Calculated properties

CuY2Te [#63] / r2SCAN+rVV10 / elastic constant C11: 104 GPa / elastic constant C12: 43.1 GPa / elastic constant C13: 61.0 GPa / elastic constant C22: 107 GPa / elastic constant C23: 46.7 GPa / elastic constant C33: 106 GPa
AsP [P2/m] / r2SCAN+rVV10 / elastic constant C46: 3.5 GPa
AuCuSe4 [#11] / r2SCAN / elastic constant C44: 26.5 GPa / elastic constant C55: 22.8 GPa / elastic constant C66: 26.2 GPa / elastic constant C15: 1.2 GPa / elastic constant C25: 2.3 GPa / elastic constant C35: 14.6 GPa
MnSbS2Br [#12] / r2SCAN+rVV10 / elastic constant C44: 27.5 GPa / elastic constant C55: 25.9 GPa / elastic constant C66: 35.5 GPa / elastic constant C15: 4.5 GPa / elastic constant C25: 4.2 GPa / elastic constant C35: -1.2 GPa
PtPd2La2 [#71] / r2SCAN / elastic constant C11: 121 GPa / elastic constant C12: 75.1 GPa / elastic constant C13: 79.7 GPa / elastic constant C22: 116 GPa / elastic constant C23: 59.2 GPa / elastic constant C33: 150 GPa
Zr8Fe2Pd [C2/m] / r2SCAN / elastic constant C11: 140 GPa / elastic constant C12: 89.8 GPa / elastic constant C13: 68.9 GPa / elastic constant C22: 154 GPa / elastic constant C23: 92.0 GPa / elastic constant C33: 150 GPa
Cr2YSrO8 [#22] / r2SCAN+U / elastic constant C44: 77.0 GPa / elastic constant C55: 38.4 GPa / elastic constant C66: 39.4 GPa
VInCaF6 [#149] / r2SCAN+U and HSE06 / elastic constant C11: 65.8 GPa / elastic constant C12: 47.3 GPa / elastic constant C13: 23.2 GPa / elastic constant C33: 27.2 GPa / elastic constant C44: 9.6 GPa / elastic constant C15: 3.1 GPa